Calculated properties

DFT (r2SCAN) gives CsVI6 (F-43m, #216) a magnetic moment of 0.08 μB per formula unit.
DFT (LDA) gives CoCu4 (R-3m, #166) a magnetic moment per formula unit of 1.43 μB.
HSE06+D3 gives BiIn3S4 (Cc) a net magnetic moment of 0.00 μB per formula unit.
r²SCAN+rVV10 gives CsLi11TaSb3S16 (P-1, #2) a net moment of 0.00 μB/formula unit.
DFT (r2SCAN) gives ScHfTiN3 (P3m1, #156) a total magnetic moment of 0.00 μB per formula unit.
DFT (r2SCAN) gives Ba3V4Ag3 (P-1, #2) a net magnetic moment of 0.00 μB/formula unit.
DFT (r2SCAN) predicts that Na4NpSe5 (I4/m, #87) (remark: the magnetic order is undecided) has a net magnetic moment of 0.00 μB per formula unit.
DFT (r2SCAN) gives SrAuGe (P-6m2, #187) a total magnetic moment per formula unit of 0.00 μB.
optB86b-vdW gives Na6Mn2C2AsPO14 (Pm, #6) (remark: another spin order may be lower) a magnetic moment of 10.00 μB/formula unit.
r²SCAN+SOC gives NbFeIr6 (P-6m2, #187) (remark: not the ground state) a magnetic moment of 3.40 μB per formula unit.
DFT (r2SCAN) predicts that DyPd2Ga (Fm-3m, #225) (remark: 4f moments left out) has a magnetic moment of 0.00 μB/formula unit.
DFT (r2SCAN) predicts that Zr10Sn7 (P-31m, #162) has a magnetic moment per formula unit of 0.00 μB.
DFT (r2SCAN) gives BaIrIn2 (Cmcm, #63) a net magnetic moment per f.u. of 0.00 Bohr magnetons.
DFT (r2SCAN) predicts that Y2Sc (Cm, #8) has a net moment per formula unit of 2.06 μB.
DFT (r2SCAN) gives Ag3O (P-3m1) (remark: the magnetic order is undecided) a total magnetic moment per formula unit of 0.33 μB.
r²SCAN+rVV10 predicts that ilmenite-type NaMgCl3 has a magnetic moment of 0.00 μB per formula unit.